Calculated properties

Crystal & Symmetry & Method & Remark & Result \\
\hline
amorphous Si26As14Ge12Te48 & - & r²SCAN+rVV10 & a learned potential made the glass; this method failed its lab check; its conductivities tend to be low & thermal conductivity (Allen-Feldman, 300 K) 0.131 W/(m K); α(300 K) 0.109 mm²/s \\
AsFeO4 & P3121, #152 & r²SCAN+U & - & elastic tensor component C11 36.6 GPa; elastic tensor component C12 15.6 GPa; elastic tensor component C13 15.3 GPa; elastic tensor component C33 68.5 GPa; elastic tensor component C44 18.3 GPa; elastic tensor component C14 1.8 GPa \\